First-principles data

At the r²SCAN+SOC level, BaCa<sub>2</sub>Pb<sub>3</sub>S<sub>6</sub> [C2/m] shows a conventional cell volume of 640.1 Å³ and a number of formula units Z of 2.

At the DFT (r2SCAN) level, LiRh<sub>2</sub>As [Fm-3m] shows a conventional cell volume (16 atoms) of 203.7 Å³.

At the HISS level, AgCuAl2Te4 [I-42m] shows a conventional cell volume (Z = 2) of 461.7 Å³.

According to DFT (r2SCAN), PdIn<sub>6</sub>Ge<sub>2</sub> [P-62m] has a conventional cell volume of 203.9 Å³ and a number of formula units Z of 1.

At the r²SCAN+rVV10 level, BiInO3 [Pnma] shows a conventional cell volume of 271.8 Å³, a number of formula units Z of 4 and a volume per atom of 13.59 Å³.

According to DFT (r2SCAN), TmSc3O6 [Pcca] has a conventional cell volume of 992.8 Å³, a number of formula units Z of 8 and a volume per atom of 12.41 Å³.

At the r²SCAN+U+rVV10 level, CuFe(CO<sub>3</sub>)<sub>2</sub> [P-1] shows a conventional cell volume (10 atoms) of 94.60 Å³.

According to DFT (r2SCAN), Pt<sub>2</sub>Si<sub>3</sub> [P6<sub>3</sub>/mmc] has a conventional cell volume of 159.0 Å³, a number of formula units Z of 2 and a volume per atom of 15.90 Å³.

According to DFT (r2SCAN), omeiite (OsAs2) [Pnnm] has a conventional cell volume of 102.4 Å³ and a number of atoms in the cell of 6.

According to SevenNet-0 (machine-learned potential), Zn<sub>2</sub>GeSiP<sub>4</sub> [I-4] has a conventional cell volume of 318.9 Å³, a number of atoms in the cell of 16 and a volume per atom of 19.93 Å³.

According to DFT (PBEsol), Y<sub>6</sub>C<sub>3</sub>SeS<sub>2</sub> [C2/m] has a conventional cell volume (24 atoms) of 449.9 Å³.

According to r²SCAN+rVV10, Rb<sub>2</sub>Tl<sub>2</sub>Te<sub>3</sub> [C2/m] has a conventional cell volume (Z = 2) of 602.8 Å³ and a volume per atom of 43.06 Å³.

At the TPSS level, LaLuAl<sub>2</sub>O<sub>6</sub> [P4/mmm] shows a conventional cell volume of 102.1 Å³ and a number of atoms in the cell of 10.

According to PET-OMat-S (machine-learned potential), NiPt [P3m1] has a conventional cell volume (Z = 3) of 80.98 Å³.

According to PET-MAD-S 1.6 (machine-learned potential), Li2PdCd [Fm-3m] has a conventional cell volume (Z = 4) of 238.6 Å³.

According to rVV10, SnO [Pmn2<sub>1</sub>] has a conventional cell volume (4 atoms) of 78.84 Å³.

According to TM, NaSrP [F-43m] has a conventional cell volume of 337.9 Å³ and a number of formula units Z of 4.

At the DFT (r2SCAN) level, Tm<sub>3</sub>GaN [Pm-3m] shows a conventional cell volume (Z = 1) of 98.90 Å³ and a volume per atom of 19.78 Å³.

At the DFT (PBEsol) level, HfGeSi<sub>2</sub>O<sub>8</sub> [I-4m2] shows a conventional cell volume (24 atoms) of 242.4 Å³ and a volume per atom of 10.10 Å³.

At the DFT (r2SCAN) level, Rb<sub>2</sub>PdTe<sub>3</sub>O<sub>12</sub> [R-3m] shows a conventional cell volume (hexagonal axes, 54 atoms) of 773.8 Å³ and a volume per atom of 14.33 Å³.

At the r²SCAN+rVV10 level, CaAgBr<sub>3</sub> [R-3c] shows a conventional cell volume (hexagonal axes) of 902.4 Å³, a number of atoms in the cell of 30 and a volume per atom of 30.08 Å³.

At the DFT (r2SCAN) level, TaNiGa [Pnma] shows a conventional cell volume of 168.5 Å³, a number of atoms in the cell of 12 and a volume per atom of 14.04 Å³.

At the DFT (r2SCAN) level, CaAl2Se4 [Cccm] shows a conventional cell volume of 711.5 Å³ and a number of atoms in the cell of 28.

At the DFT (r2SCAN) level, KY<sub>2</sub>CuS<sub>4</sub> [Cmcm] shows a conventional cell volume of 727.7 Å³, a number of atoms in the cell of 32 and a volume per atom of 22.74 Å³.